1. SmInTe2 in R-3m: PET-OMat-S (machine-learned potential) softest optical mode frequency at q = 0 (negative if unstable) 48.94 cm^-1
2. Mg5ZnN4 in Pmmn: HSE06 ε_inf 5.01, index of refraction (n) 2.24, birefringence Δn 0.097, electronic zero-frequency reflectivity R(0) 0.146, electronic polarizability αe 16.6 Å³ per formula unit
3. Bi6Ti3TeO18 in P1, Al on Ti's site, site 1a at 0.19 0.05 0.42: HSE06 (+/−) charge transition level above the VBM 0.76 eV, (+/−) charge transition level below the CBM 2.99 eV
4. ZnCoFe in P63/mmc, no. 194: PBEsol net magnetization 1.13 Bohr magnetons per atom
5. Sr3Ge2B6O16 in P-1, no. 2, B_Ge center: HSE06 (remark: further charges may be stable) (+/0) charge transition level above the VBM 0.64 eV, (+/0) charge transition level below the CBM 5.97 eV, (0/−) charge transition level above the VBM 1.17 eV, (0/−) charge transition level below the CBM 5.44 eV
6. VPtO4 in I41md, no. 109: r2SCAN+U+rVV10 net magnetization 0.00 Bohr magnetons per atom
7. MnO5Se in C2/c, no. 15: r2SCAN+U (remark: without LO-TO splitting) highest optical phonon frequency at Γ 906 cm^-1
8. Al2SiO5 in Imm2: r²SCAN ρ 3.69 g/cm^3, E_hull (compound itself excluded from the hull) 33 meV/atom, cohesive energy per atom 6.42 eV per atom; vs measured: Al2SiO5 (andalusite, Pnnm): density 3.15 g/cm³ (specific gravity of mineral)
9. C12H10Li2N4O10 in P21/m, no. 11: r2SCAN+rVV10 second-order elastic constant C44 31.1 GPa, second-order elastic constant C55 17.5 GPa, second-order elastic constant C66 12.3 GPa, second-order elastic constant C15 -4.3 GPa, second-order elastic constant C25 -10.8 GPa, second-order elastic constant C35 -15.8 GPa
10. Sn6GaIn8 (10-11) surface in R-3, no. 148, 13.6 Å film: LDA calculated VBM–CBM gap 0.00 eV
11. GaSeCl in P21/m, no. 11: BEEF-vdW softest optical mode frequency at q = 0 (negative if unstable) 48.34 cm^-1
12. wurtzite BeO in P63mc, no. 186, Li_Be-B_Be complex: HSE06 (+/0) charge transition level above the VBM 0.32 eV, (+/0) charge transition level below the CBM 9.26 eV, (0/2−) charge transition level above the VBM 7.94 eV, (0/2−) charge transition level below the CBM 1.64 eV
13. NiTi2Zr in Cmcm, no. 63: r²SCAN interband part of Im ε(ω) at a photon energy of 3 eV 19, interband part of Im ε(ω) at a photon energy of 5 eV 8.7
14. SICl in P1, no. 1: r2SCAN+D3(BJ) ρ 3.108 g/cm^3, average nearest-neighbor distance 2.304 Å, a 5.764 Å, lattice parameter b 5.768 Å, cell length c 6.255 Å, average S-site bond length (first coordination sphere) 2.221 Å
15. CuBaBr3 in P21/c, no. 14: r2SCAN+rVV10 EFG Vzz (Ba) 5.54 ×10²¹ V/m², quadrupole asymmetry parameter for barium 0.23, magnitude of e²qQ/h at the Ba site 31.6 MHz, highest nuclear quadrupole resonance frequency of barium 15.9 MHz, EFG Vzz (Cu) 4.10 ×10²¹ V/m², quadrupole asymmetry parameter for copper 0.61
16. NbAlBaO5 in C2/c, no. 15, V_Al center: r2SCAN with HSE06 band edges (3+/2+) charge transition level above the VBM 1.34 eV, (3+/2+) charge transition level below the CBM 3.14 eV